Calculated properties

crystal & space group & method & result \\
\hline
Li2CdSb & Fm-3m & r²SCAN & unit cell volume 310.6 Å³; number of atoms in the cell 16 \\
α-Y2Si2O7 & P-1 & PET-OMAD-S (machine-learned potential) & unit cell volume 521.1 Å³; number of formula units Z 4 \\
YAlCO & R-3m & r²SCAN & unit cell volume (hexagonal axes, 24 atoms) 320.6 Å³ \\
Sn3Ge5 & Cm & PET-MAD-S 1.6 (machine-learned potential) & unit cell volume 440.9 Å³; number of formula units Z 2; volume per atom 27.56 Å³ \\
Sn6Pb5Si5 & P3m1 & PBEsol & unit cell volume (16 atoms) 498.4 Å³ \\
InAl4Sb4As & R3m & PBEsol & unit cell volume (hexagonal axes) 866.8 Å³; number of formula units Z 3 \\
LaCrCl2F4 & I4/mmm & PBEsol & unit cell volume 358.1 Å³; number of atoms in the cell 16 \\
ordered Ca0.5Sr0.5TiO3 & Amm2 & PBE & unit cell volume (20 atoms) 243.5 Å³ \\
In2Ge & P21/m & r²SCAN & unit cell volume (72 atoms) 1828 Å³; volume per atom 25.39 Å³ \\
La6ScGe2S14 & P3 & r²SCAN & unit cell volume (23 atoms) 551.8 Å³ \\
La6BiTe5 & C2/m & r²SCAN+rVV10 & unit cell volume 820.1 Å³; number of formula units Z 2 \\
ordered Sn0.5Ge0.5 & P21 & PET-OMAD-S (machine-learned potential) & unit cell volume (12 atoms) 298.7 Å³; volume per atom 24.89 Å³ \\
Ca2Ag3Pb & P-6m2 & r²SCAN & unit cell volume (12 atoms) 292.9 Å³ \\
YRh2Ir & R-3m & r²SCAN & unit cell volume (hexagonal axes, Z = 9) 621.4 Å³ \\
α-thallium & - & revPBE+D3 & unit cell volume 58.84 Å³; number of atoms in the cell 2 \\
antiperovskite Cu4N & Pm-3m & LDA & unit cell volume 52.89 Å³; number of atoms in the cell 5; volume per atom 10.58 Å³ \\
AgCu2SbSe4 & I-42m & r²SCAN+rVV10 & unit cell volume 380.6 Å³; number of formula units Z 2 \\
Hf2Ti2TaN5 & R3m & SevenNet-0 (machine-learned potential) & unit cell volume (hexagonal axes) 320.5 Å³; number of formula units Z 3 \\
Zr2TiNbGe2 & P-4m2 & r²SCAN & unit cell volume 110.1 Å³; number of formula units Z 1; volume per atom 18.35 Å³ \\
BaMo(BO3)2 & P-1 & r²SCAN+U & unit cell volume 127.2 Å³; number of atoms in the cell 10 \\
Sr3LuBi3 & Pnma & r²SCAN+rVV10 & unit cell volume (28 atoms) 1050 Å³ \\
Sr4P2O & P21/m & r²SCAN+rVV10 & unit cell volume (14 atoms) 394.5 Å³ \\
Ge5SiN8 & I-4 & PBEsol & unit cell volume 311.6 Å³; number of formula units Z 2; volume per atom 11.13 Å³ \\
strontium scandate & P21/m & r²SCAN & unit cell volume 193.5 Å³; number of formula units Z 2; volume per atom 13.82 Å³ \\